{"formula": "C12H14Cl2", "sg": "P21/c", "xc": "r2SCAN+rVV10", "linear pressure coefficient of E_g [meV/GPa]": -111, "calculated band gap volume deformation potential [eV]": 1.37, "calculated hydrostatic deformation potential of the lowest direct gap (dE/d ln V) [eV]": 1.10, "incompressibility K [GPa]": 12.3}
{"formula": "GaMoSbO6", "sg": "P4_2nm, tetragonal", "xc": "r2SCAN", "linear pressure coefficient of E_g [meV/GPa]": -3.6, "calculated band gap volume deformation potential [eV]": 0.79, "calculated hydrostatic deformation potential of the lowest direct gap (dE/d ln V) [eV]": 1.65, "logarithmic derivative of the magnetic moment with respect to volume": 0.13, "incompressibility K [GPa]": 221}
{"formula": "SrTiN2", "sg": "P4/nmm, tetragonal", "xc": "r2SCAN", "linear pressure coefficient of E_g [meV/GPa]": -7.3, "calculated band gap volume deformation potential [eV]": 0.94, "calculated hydrostatic deformation potential of the lowest direct gap (dE/d ln V) [eV]": 0.94, "incompressibility K [GPa]": 129}
{"formula": "C18H15FO", "sg": "Pc, monoclinic", "xc": "r2SCAN+rVV10", "linear pressure coefficient of E_g [meV/GPa]": -75.3, "calculated band gap volume deformation potential [eV]": 0.87, "calculated hydrostatic deformation potential of the lowest direct gap (dE/d ln V) [eV]": 0.87, "incompressibility K [GPa]": 11.5}
{"formula": "Zr2Pt2InBi", "sg": "I-42d, tetragonal", "xc": "r2SCAN", "linear pressure coefficient of E_g [meV/GPa]": 10.0, "calculated band gap volume deformation potential [eV]": -1.33, "calculated hydrostatic deformation potential of the lowest direct gap (dE/d ln V) [eV]": -1.33, "incompressibility K [GPa]": 133}
{"formula": "Sr2CuAgAs2", "sg": "P-6m2, hexagonal", "xc": "r2SCAN", "linear pressure coefficient of E_g [meV/GPa]": 63.9, "calculated band gap volume deformation potential [eV]": -3.60, "calculated hydrostatic deformation potential of the lowest direct gap (dE/d ln V) [eV]": -3.60, "incompressibility K [GPa]": 56.4}
{"formula": "Y2MgZrO6", "sg": "P21/c", "xc": "r2SCAN", "linear pressure coefficient of E_g [meV/GPa]": -8.8, "calculated band gap volume deformation potential [eV]": 1.34, "incompressibility K [GPa]": 152}
{"formula": "MgTiMoO6", "sg": "P42nm", "xc": "r2SCAN", "linear pressure coefficient of E_g [meV/GPa]": 10.1, "calculated band gap volume deformation potential [eV]": -1.88, "calculated hydrostatic deformation potential of the lowest direct gap (dE/d ln V) [eV]": -2.89, "incompressibility K [GPa]": 185}
{"formula": "Sr3YCr2O8", "sg": "P1, triclinic", "xc": "r2SCAN+U", "linear pressure coefficient of E_g [meV/GPa]": -18.3, "calculated band gap volume deformation potential [eV]": 2.54, "calculated hydrostatic deformation potential of the lowest direct gap (dE/d ln V) [eV]": 1.35, "logarithmic derivative of the magnetic moment with respect to volume": 0.26, "incompressibility K [GPa]": 139}
{"formula": "GdBiO4", "sg": "C2/c, monoclinic", "xc": "r2SCAN", "linear pressure coefficient of E_g [meV/GPa]": 15.1, "calculated band gap volume deformation potential [eV]": -2.03, "calculated hydrostatic deformation potential of the lowest direct gap (dE/d ln V) [eV]": -2.28, "logarithmic derivative of the magnetic moment with respect to volume": 0.02, "incompressibility K [GPa]": 135}
{"formula": "CaPd(CO3)2", "sg": "R-3, rhombohedral", "xc": "r2SCAN", "linear pressure coefficient of E_g [meV/GPa]": 11.6, "calculated band gap volume deformation potential [eV]": -1.08, "calculated hydrostatic deformation potential of the lowest direct gap (dE/d ln V) [eV]": -1.07, "logarithmic derivative of the magnetic moment with respect to volume": 0.03, "incompressibility K [GPa]": 92.9}
{"formula": "niobium(IV) chloride", "sg": "C2/m, monoclinic", "xc": "r2SCAN+rVV10", "linear pressure coefficient of E_g [meV/GPa]": -39.2, "calculated band gap volume deformation potential [eV]": 0.65, "calculated hydrostatic deformation potential of the lowest direct gap (dE/d ln V) [eV]": 0.46, "incompressibility K [GPa]": 16.6}
{"formula": "Fe2ZrO5", "sg": "Cmcm", "xc": "r2SCAN+U", "linear pressure coefficient of E_g [meV/GPa]": 7.3, "calculated band gap volume deformation potential [eV]": -1.22, "calculated hydrostatic deformation potential of the lowest direct gap (dE/d ln V) [eV]": -0.45, "logarithmic derivative of the magnetic moment with respect to volume": 0.11, "incompressibility K [GPa]": 169}
{"formula": "barium platinate", "sg": "C2/m, monoclinic", "xc": "r2SCAN", "linear pressure coefficient of E_g [meV/GPa]": 8.4, "calculated band gap volume deformation potential [eV]": -0.66, "calculated hydrostatic deformation potential of the lowest direct gap (dE/d ln V) [eV]": -1.38, "incompressibility K [GPa]": 77.9}
{"formula": "C4H12F6N10Si", "sg": "P-1, triclinic", "xc": "r2SCAN+rVV10", "linear pressure coefficient of E_g [meV/GPa]": -28.2, "calculated band gap volume deformation potential [eV]": 0.68, "calculated hydrostatic deformation potential of the lowest direct gap (dE/d ln V) [eV]": 0.68, "incompressibility K [GPa]": 24.2}
{"formula": "RbNa2Mn3(P2O7)2Cl", "sg": "C2/c, monoclinic", "xc": "r2SCAN+U", "linear pressure coefficient of E_g [meV/GPa]": 7.3, "calculated band gap volume deformation potential [eV]": -0.43, "calculated hydrostatic deformation potential of the lowest direct gap (dE/d ln V) [eV]": -0.16, "logarithmic derivative of the magnetic moment with respect to volume": 0.04, "incompressibility K [GPa]": 59.1}
{"formula": "C8H12O8Si", "sg": "P-42_1c, tetragonal", "xc": "r2SCAN+rVV10", "linear pressure coefficient of E_g [meV/GPa]": -78.4, "calculated band gap volume deformation potential [eV]": 0.94, "calculated hydrostatic deformation potential of the lowest direct gap (dE/d ln V) [eV]": 0.94, "incompressibility K [GPa]": 12.0}
{"formula": "CaY2Se4", "sg": "P2/m, monoclinic", "xc": "r2SCAN+rVV10", "linear pressure coefficient of E_g [meV/GPa]": -55.1, "calculated band gap volume deformation potential [eV]": 2.54, "calculated hydrostatic deformation potential of the lowest direct gap (dE/d ln V) [eV]": 2.54, "incompressibility K [GPa]": 46.1}
{"formula": "2H-TaSe2", "sg": "P63/mmc", "xc": "r2SCAN+rVV10", "linear pressure coefficient of E_g [meV/GPa]": -31.0, "calculated band gap volume deformation potential [eV]": 1.06, "calculated hydrostatic deformation potential of the lowest direct gap (dE/d ln V) [eV]": 0.46, "logarithmic derivative of the magnetic moment with respect to volume": 0.89, "incompressibility K [GPa]": 34.2, "experiment": "TaSe2 (phase not stated): bulk modulus = 44 GPa"}
{"formula": "C12H8CdN8S2", "sg": "P-1, triclinic", "xc": "r2SCAN+rVV10", "linear pressure coefficient of E_g [meV/GPa]": -57.5, "calculated band gap volume deformation potential [eV]": 0.81, "calculated hydrostatic deformation potential of the lowest direct gap (dE/d ln V) [eV]": 0.92, "incompressibility K [GPa]": 14.0}
{"formula": "SrCa3Cu2O6", "sg": "Cm, monoclinic", "xc": "r2SCAN", "linear pressure coefficient of E_g [meV/GPa]": -1.4, "calculated band gap volume deformation potential [eV]": 0.16, "calculated hydrostatic deformation potential of the lowest direct gap (dE/d ln V) [eV]": 0.15, "logarithmic derivative of the magnetic moment with respect to volume": 0.17, "incompressibility K [GPa]": 116}
{"formula": "SmMoO4F", "sg": "P2_1/c, monoclinic", "xc": "r2SCAN", "remark": "4f levels left out", "linear pressure coefficient of E_g [meV/GPa]": 5.5, "calculated band gap volume deformation potential [eV]": -0.47, "calculated hydrostatic deformation potential of the lowest direct gap (dE/d ln V) [eV]": -0.58, "incompressibility K [GPa]": 84.9}
{"formula": "LaIrO3", "sg": "Pnma, orthorhombic", "xc": "r2SCAN", "linear pressure coefficient of E_g [meV/GPa]": 10.4, "calculated band gap volume deformation potential [eV]": -2.08, "calculated hydrostatic deformation potential of the lowest direct gap (dE/d ln V) [eV]": -2.08, "incompressibility K [GPa]": 200}
{"formula": "GaSbO3", "sg": "R-3, rhombohedral", "xc": "r2SCAN+rVV10", "linear pressure coefficient of E_g [meV/GPa]": -112, "calculated band gap volume deformation potential [eV]": 2.74, "calculated hydrostatic deformation potential of the lowest direct gap (dE/d ln V) [eV]": 2.75, "incompressibility K [GPa]": 24.4}
{"formula": "SrPdTe", "sg": "I4_1md, tetragonal", "xc": "r2SCAN+rVV10", "linear pressure coefficient of E_g [meV/GPa]": -24.8, "calculated band gap volume deformation potential [eV]": 1.57, "calculated hydrostatic deformation potential of the lowest direct gap (dE/d ln V) [eV]": 1.69, "incompressibility K [GPa]": 63.0}
{"formula": "beta-tellurium(I) iodide", "sg": "C2/m, monoclinic", "xc": "r2SCAN+rVV10", "linear pressure coefficient of E_g [meV/GPa]": -62.3, "calculated band gap volume deformation potential [eV]": 0.90, "calculated hydrostatic deformation potential of the lowest direct gap (dE/d ln V) [eV]": -0.41, "incompressibility K [GPa]": 14.4}
{"formula": "Bi6HfO8(PO4)2", "sg": "C2, monoclinic", "xc": "r2SCAN", "linear pressure coefficient of E_g [meV/GPa]": -10.9, "calculated band gap volume deformation potential [eV]": 0.62, "calculated hydrostatic deformation potential of the lowest direct gap (dE/d ln V) [eV]": 0.62, "incompressibility K [GPa]": 57.1}
{"formula": "1:2 ordered perovskite barium magnesium tantalum oxide", "xc": "r2SCAN", "linear pressure coefficient of E_g [meV/GPa]": 6.3, "calculated band gap volume deformation potential [eV]": -0.92, "calculated hydrostatic deformation potential of the lowest direct gap (dE/d ln V) [eV]": 0.08, "incompressibility K [GPa]": 146}
{"formula": "TiMnIrAl", "sg": "I-4m2, tetragonal", "xc": "r2SCAN", "linear pressure coefficient of E_g [meV/GPa]": -3.8, "calculated band gap volume deformation potential [eV]": 0.63, "calculated hydrostatic deformation potential of the lowest direct gap (dE/d ln V) [eV]": 0.81, "logarithmic derivative of the magnetic moment with respect to volume": 0.93, "incompressibility K [GPa]": 164}
{"formula": "betaII-lithium zinc orthosilicate", "xc": "r2SCAN", "linear pressure coefficient of E_g [meV/GPa]": 49.9, "calculated band gap volume deformation potential [eV]": -5.04, "calculated hydrostatic deformation potential of the lowest direct gap (dE/d ln V) [eV]": -5.52, "incompressibility K [GPa]": 101}
{"formula": "AuF2", "sg": "Cmce", "xc": "r2SCAN+rVV10", "linear pressure coefficient of E_g [meV/GPa]": 9.8, "calculated band gap volume deformation potential [eV]": -0.44, "calculated hydrostatic deformation potential of the lowest direct gap (dE/d ln V) [eV]": -0.18, "logarithmic derivative of the magnetic moment with respect to volume": -0.12, "incompressibility K [GPa]": 44.9}
{"formula": "ulexite (NaCaB5O6(OH)6·5H2O)", "xc": "r2SCAN+rVV10", "linear pressure coefficient of E_g [meV/GPa]": 115, "calculated band gap volume deformation potential [eV]": -4.96, "calculated hydrostatic deformation potential of the lowest direct gap (dE/d ln V) [eV]": -5.42, "incompressibility K [GPa]": 43.0}